Computed values

## Zn3Si7P6 [I-43m]
r2SCAN, harmonic results
ratio of the frequencies just above and just below the lowest phonon gap in r2SCAN (1 for a gapless spectrum): 1.02
zero-point vibrational energy (ZPVE) from the r2SCAN meta-GGA: 55.7 meV per atom
r2SCAN phonon entropy Sph(298 K): 349 J/(mol K)

## CaZn2Te3 [Cc]
r2SCAN+rVV10, harmonic results
ratio of the frequencies just above and just below the lowest phonon gap in r2SCAN (1 for a gapless spectrum): 1.11
zero-point vibrational energy (ZPVE) from the r2SCAN meta-GGA: 22.6 meV per atom
r2SCAN phonon entropy Sph(298 K): 261.6 J/(mol K)

## RbZr2SeS3 [Cmcm]
r2SCAN+rVV10, harmonic results
ratio of the frequencies just above and just below the lowest phonon gap in r2SCAN (1 for a gapless spectrum): 1.15
zero-point vibrational energy (ZPVE) from the r2SCAN meta-GGA: 32.4 meV per atom
r2SCAN phonon entropy Sph(298 K): 242.2 J/(mol K)

## Sc5C2Br9 [No. 2]
r2SCAN, harmonic results
ratio of the frequencies just above and just below the lowest phonon gap in r2SCAN (1 for a gapless spectrum): 1.03
zero-point vibrational energy (ZPVE) from the r2SCAN meta-GGA: 38.2 meV per atom
r2SCAN phonon entropy Sph(298 K): 571 J/(mol K)

## SrLa2Al3O9 [P-3m1]
r2SCAN, harmonic results
ratio of the frequencies just above and just below the lowest phonon gap in r2SCAN (1 for a gapless spectrum): 1
zero-point vibrational energy (ZPVE) from the r2SCAN meta-GGA: 66.3 meV per atom
r2SCAN phonon entropy Sph(298 K): 280 J/(mol K)

## Ca5ZnO6 [No. 12], element: Zn
r2SCAN, harmonic results
ratio of the frequencies just above and just below the lowest phonon gap in r2SCAN (1 for a gapless spectrum): 1
zero-point vibrational energy (ZPVE) from the r2SCAN meta-GGA: 53.0 meV per atom
r2SCAN phonon entropy Sph(298 K): 266 J/(mol K)
average vibrational frequency of Zn (r2SCAN): 98 cm⁻¹
zinc mean force constant ⟨F⟩ calculated with r2SCAN: 61 N/m
RMS displacement of Zn along one axis at 0 K (r2SCAN): 0.0591 Å

## LaNi2Al3 [No. 63], element: Ni
r2SCAN, harmonic results
ratio of the frequencies just above and just below the lowest phonon gap in r2SCAN (1 for a gapless spectrum): 1.03
zero-point vibrational energy (ZPVE) from the r2SCAN meta-GGA: 41.7 meV per atom
r2SCAN phonon entropy Sph(298 K): 163.2 J/(mol K)
average vibrational frequency of Ni (r2SCAN): 195 cm⁻¹
nickel mean force constant ⟨F⟩ calculated with r2SCAN: 146 N/m
RMS displacement of Ni along one axis at 0 K (r2SCAN): 0.0408 Å

## ScGaO3 [No. 12]
r2SCAN, harmonic results
ratio of the frequencies just above and just below the lowest phonon gap in r2SCAN (1 for a gapless spectrum): 1
zero-point vibrational energy (ZPVE) from the r2SCAN meta-GGA: 71.3 meV per atom
r2SCAN phonon entropy Sph(298 K): 85.0 J/(mol K)

## AcHO [No. 62]
r2SCAN, harmonic results
ratio of the frequencies just above and just below the lowest phonon gap in r2SCAN (1 for a gapless spectrum): 1.55
zero-point vibrational energy (ZPVE) from the r2SCAN meta-GGA: 71.8 meV per atom
r2SCAN phonon entropy Sph(298 K): 65.7 J/(mol K)

## ScAsS3 [No. 11]
r2SCAN+rVV10, harmonic results
ratio of the frequencies just above and just below the lowest phonon gap in r2SCAN (1 for a gapless spectrum): 1
zero-point vibrational energy (ZPVE) from the r2SCAN meta-GGA: 39.3 meV per atom
r2SCAN phonon entropy Sph(298 K): 141.0 J/(mol K)

## PmAu5 [No. 216]
r2SCAN, harmonic results
ratio of the frequencies just above and just below the lowest phonon gap in r2SCAN (1 for a gapless spectrum): 1
zero-point vibrational energy (ZPVE) from the r2SCAN meta-GGA: 15.2 meV per atom
r2SCAN phonon entropy Sph(298 K): 317.4 J/(mol K)

## PdAs2Te2 [No. 166]
r2SCAN+rVV10, harmonic results
ratio of the frequencies just above and just below the lowest phonon gap in r2SCAN (1 for a gapless spectrum): 1
zero-point vibrational energy (ZPVE) from the r2SCAN meta-GGA: 23.5 meV per atom
r2SCAN phonon entropy Sph(298 K): 200.5 J/(mol K)

## LuHf2Pt3Sn2Bi [No. 20]
r2SCAN, harmonic results
ratio of the frequencies just above and just below the lowest phonon gap in r2SCAN (1 for a gapless spectrum): 1
zero-point vibrational energy (ZPVE) from the r2SCAN meta-GGA: 23.3 meV per atom
r2SCAN phonon entropy Sph(298 K): 354.6 J/(mol K)

## V5O4S [No. 194]
harmonic phonons (r2SCAN, with PBEsol+U's Born charges) results
ratio of the frequencies just above and just below the lowest phonon gap in r2SCAN (1 for a gapless spectrum): 1
zero-point vibrational energy (ZPVE) from the r2SCAN meta-GGA: 57.9 meV per atom
r2SCAN phonon entropy Sph(298 K): 194 J/(mol K)
harmonic heat capacity CV at 298 K (r2SCAN): 204 J/(mol K)

## Zr3NbC4 [No. 166]
r2SCAN, harmonic results
ratio of the frequencies just above and just below the lowest phonon gap in r2SCAN (1 for a gapless spectrum): 1.36
zero-point vibrational energy (ZPVE) from the r2SCAN meta-GGA: 69.7 meV per atom
r2SCAN phonon entropy Sph(298 K): 136.0 J/(mol K)

## monoclinic dibarium titanate (Ba2TiO4)
r2SCAN, harmonic results
ratio of the frequencies just above and just below the lowest phonon gap in r2SCAN (1 for a gapless spectrum): 1.11
zero-point vibrational energy (ZPVE) from the r2SCAN meta-GGA: 53.2 meV per atom
r2SCAN phonon entropy Sph(298 K): 193.2 J/(mol K)
experiment: standard entropy 196.65 J/(mol K) (298 K)

## KSbB2O6 [No. 9]
r2SCAN, harmonic results
ratio of the frequencies just above and just below the lowest phonon gap in r2SCAN (1 for a gapless spectrum): 1.06
zero-point vibrational energy (ZPVE) from the r2SCAN meta-GGA: 97.9 meV per atom
r2SCAN phonon entropy Sph(298 K): 170 J/(mol K)

## Ba12Hf6Zr5TiO36 [No. 47]
r2SCAN, harmonic results
ratio of the frequencies just above and just below the lowest phonon gap in r2SCAN (1 for a gapless spectrum): 1.02
zero-point vibrational energy (ZPVE) from the r2SCAN meta-GGA: 52.5 meV per atom
r2SCAN phonon entropy Sph(298 K): 1518 J/(mol K)

## ScZr4N5 [No. 87]
r2SCAN, harmonic results
ratio of the frequencies just above and just below the lowest phonon gap in r2SCAN (1 for a gapless spectrum): 1.09
zero-point vibrational energy (ZPVE) from the r2SCAN meta-GGA: 63.5 meV per atom
r2SCAN phonon entropy Sph(298 K): 183 J/(mol K)

## RuIn2 [No. 70]
r2SCAN, harmonic results
ratio of the frequencies just above and just below the lowest phonon gap in r2SCAN (1 for a gapless spectrum): 1
zero-point vibrational energy (ZPVE) from the r2SCAN meta-GGA: 24.9 meV per atom
r2SCAN phonon entropy Sph(298 K): 114.9 J/(mol K)

## Ca2BiVO6 [No. 36]
r2SCAN, harmonic results
ratio of the frequencies just above and just below the lowest phonon gap in r2SCAN (1 for a gapless spectrum): 1.03
zero-point vibrational energy (ZPVE) from the r2SCAN meta-GGA: 63.0 meV per atom
r2SCAN phonon entropy Sph(298 K): 221 J/(mol K)

## Rb2Ir2PtGe3 [No. 63]
r2SCAN, harmonic results
ratio of the frequencies just above and just below the lowest phonon gap in r2SCAN (1 for a gapless spectrum): 1.27
zero-point vibrational energy (ZPVE) from the r2SCAN meta-GGA: 25.6 meV per atom
r2SCAN phonon entropy Sph(298 K): 316.8 J/(mol K)

## HgBr2 (mercury dibromide) [No. 166]
r2SCAN+rVV10, harmonic results
ratio of the frequencies just above and just below the lowest phonon gap in r2SCAN (1 for a gapless spectrum): 1
zero-point vibrational energy (ZPVE) from the r2SCAN meta-GGA: 15.8 meV per atom
r2SCAN phonon entropy Sph(298 K): 155.4 J/(mol K)
experiment: HgBr2 (Cmc21): standard entropy 170.3 J/(mol K) (single crystal, 298 K)

## Zr3GeN [Cmcm]
r2SCAN, harmonic results
ratio of the frequencies just above and just below the lowest phonon gap in r2SCAN (1 for a gapless spectrum): 1.63
zero-point vibrational energy (ZPVE) from the r2SCAN meta-GGA: 44.4 meV per atom
r2SCAN phonon entropy Sph(298 K): 129.5 J/(mol K)